pretulite (scandium(III) phosphate) was studied in r²SCAN, where its mass-specific isochoric heat capacity at 298 K equals 0.687 J/g·K.
Within HSE, titanium replacing molybdenum complexed with phosphorus replacing sulfur in molybdenite (moly disulfide) (P63/mmc) (remark: shallow levels aren't counted) is found to have a highest charge state in which the defect is stable of -1 e.
BaNb4O6 (P4/mmm) was studied in r²SCAN, where its ωp (E ∥ a) equals 3.5 eV and its plasma energy along the c axis equals 2.9 eV.
TaNiAu (C2/m) was studied in r²SCAN, where its C11 equals 380 GPa, its C12 equals 155 GPa, its C13 equals 160 GPa, its C22 equals 227 GPa, its C23 equals 217 GPa and its C33 equals 286 GPa.
Within PET-OMat-S (machine-learned potential), Li2CdSiSe4 (I-4) (-2.4% uniaxial strain along [100], other dimensions held) is found to have a frequency of the lowest Γ-point optical mode (negative values denote imaginary frequencies) of 56.51 cm^-1.
Within r2SCAN+rVV10, a (10-1) slab of La2Al2Ge3 (C2/m) is found to have an E_surf of 0.89 J m⁻².
Within r²SCAN, CaIr2Al10 (Cmcm) is found to have a density of states at the Fermi energy including spin-orbit interaction of 0.15 per eV per atom and a spin-orbit-corrected cohesive energy E_coh of 4.48 eV/atom.
PdPt3Ge2 (Pmc21) was studied in r²SCAN, where its Ge 4p electron count per atom (filled states) equals 2.8 and its Ge 4p-band center vs. EF (occupied states) equals -5.03 eV.
Within r²SCAN, SrBeAsF (P4/nmm) is found to have a theoretical Eg of 1.57 eV.
CaNi2Sn2 (I4/mmm) was studied in r²SCAN, where its density of states at the Fermi energy including spin-orbit interaction equals 0.60 per eV per atom.
amorphous In60Sn24Si16 oxide was studied in r2SCAN+rVV10 (remark: a learned potential made the glass; this method failed its lab check; its conductivities tend to be low), where its harmonic (Allen-Feldman) thermal conductivity at 600 K equals 0.771 W/m-K.
Within r2SCAN+rVV10, P63/mmc AuSn(10-11) on Ama2 Sr2SnS4(100) (remark: this method failed a lab check: work of separation) is found to have a W_sep of 0.55 J m⁻².